When cubic Mg2Ni (Fm-3m, no. 225) is calculated with DFT (LDA), the cell volume is 214.5 Å³, the number of formula units Z is 4 and the volume per atom is 17.88 Å³.